First-principles data

At the r2SCAN level, tetragonal CoSr₂N₂ in I4/mmm, #139 shows a unit cell volume (10 atoms) of 185.5 Å³. At the r2SCAN level, rhombohedral ZnNa₄P₂ in R3̄m, #166 shows a unit cell volume (hexagonal axes) of 519.2 Å³ and a number of formula units Z of 3. At the r2SCAN+rVV10 level, BiIrSe in P213 shows a unit cell volume of 252.7 Å³ and a number of atoms in the cell of 12. At the r2SCAN level, tetragonal Pt₈Cr₂P in P4/mmm, #123 shows a unit cell volume (Z = 1) of 164.7 Å³. At the r2SCAN level, rhombohedral NiBaCl₆ in R3̄m, #166 shows a unit cell volume (hexagonal axes, 24 atoms) of 585.5 Å³. According to MACE-MPA-0 (machine-learned potential), YCo2BGe in I4mm has a unit cell volume (10 atoms) of 137.3 Å³. According to PBEsol, cubic Cr₃As in Pm3̄n, #223 has a unit cell volume (Z = 2) of 92.70 Å³. According to r2SCAN+rVV10, rhombohedral Sn₅S₄Te in R3̄m, #166 has a unit cell volume (hexagonal axes) of 765.3 Å³ and a number of formula units Z of 3. According to PET-OMat-S (machine-learned potential), orthorhombic ZrHf₂ScN in Cmcm, #63 has a unit cell volume of 375.0 Å³ and a number of formula units Z of 4. At the HISS+SOC level, ZnInGaHfN4 in Pm shows a unit cell volume (Z = 1) of 106.1 Å³. According to TM, WIr4Ag3 in I4/mmm has a unit cell volume of 243.1 Å³ and a number of atoms in the cell of 16. At the r2SCAN level, orthorhombic ordered Hf₀.₅Zr₀.₅Ni₅ in Pmmm, #47 shows a unit cell volume of 149.0 Å³ and a number of atoms in the cell of 12. According to PBEsol, AlTaO4 in Cmc21 has a unit cell volume (24 atoms) of 284.8 Å³. According to r2SCAN, monoclinic Hg₂Zn₃CdS₅Se in Cm, #8 has a unit cell volume of 551.0 Å³ and a number of atoms in the cell of 24. According to r2SCAN, tetragonal AuHf₂Sb₃ in P4̄m2, #115 has a unit cell volume of 136.0 Å³ and a number of formula units Z of 1. According to r2SCAN, Li5OsO6 in C2/m has a unit cell volume of 204.5 Å³ and a number of formula units Z of 2.